{"formula": "CrV2O6", "sg": "C2/m", "xc": "r²SCAN+U", "DOS at the Fermi level [per eV per atom]": 0.22}
{"formula": "tetragonal Si1 Zr2", "sg": "No. 140", "xc": "r²SCAN", "DOS at the Fermi level [per eV per atom]": 0.44}
{"formula": "monoclinic Ca2 Ni2 Sr1", "sg": "No. 15", "xc": "r²SCAN", "DOS at the Fermi level [per eV per atom]": 0.70}
{"formula": "Y5In2Bi", "sg": "I4/mcm", "xc": "r²SCAN", "DOS at the Fermi level [per eV per atom]": 0.69}
{"formula": "tetragonal Co1 Ni9 Rh2", "sg": "No. 123", "xc": "r²SCAN", "DOS at the Fermi level [per eV per atom]": 1.01}
{"formula": "hexagonal C2 Sb1 Sc3", "sg": "No. 194", "xc": "r²SCAN", "DOS at the Fermi level [per eV per atom]": 0.53}
{"formula": "orthorhombic Al1 Rh2 Sc6", "sg": "No. 71", "xc": "r²SCAN", "DOS at the Fermi level [per eV per atom]": 0.95}
{"formula": "Zn5GaAl6", "sg": "P2/m", "xc": "r²SCAN", "DOS at the Fermi level [per eV per atom]": 0.30}
{"formula": "tetragonal C2 Pa1", "sg": "No. 139", "xc": "r²SCAN", "DOS at the Fermi level [per eV per atom]": 0.79}
{"formula": "Pt2Cu3Ga", "sg": "Pmm2", "xc": "r²SCAN", "DOS at the Fermi level [per eV per atom]": 0.25}
{"formula": "orthorhombic Ag1 La5 Zn2", "sg": "No. 72", "xc": "r²SCAN", "DOS at the Fermi level [per eV per atom]": 0.99}
{"formula": "Ti4TaCo5", "sg": "P4/mmm", "xc": "r²SCAN", "DOS at the Fermi level [per eV per atom]": 0.61}
{"formula": "tetragonal As2 Bi1 Mn1 O8", "sg": "No. 119", "xc": "r²SCAN+U", "DOS at the Fermi level [per eV per atom]": 0.32}
{"formula": "orthorhombic Co1 La1 Zn2", "sg": "No. 63", "xc": "r²SCAN", "DOS at the Fermi level [per eV per atom]": 0.46}
{"formula": "orthorhombic Co2 La3 Sn7", "sg": "No. 65", "xc": "r²SCAN", "DOS at the Fermi level [per eV per atom]": 0.60}
{"formula": "monoclinic Ir2 Rh6 Zn1", "sg": "No. 12", "xc": "r²SCAN", "DOS at the Fermi level [per eV per atom]": 1.19}